Calculated properties

| Crystal | Symmetry | Functional | Energy of formation [eV/atom] |
|---|---|---|---|
| scandium zirconium nitride (Sc$_{2}$ZrN$_{2}$) | No. 71 | r2SCAN | -1.68 |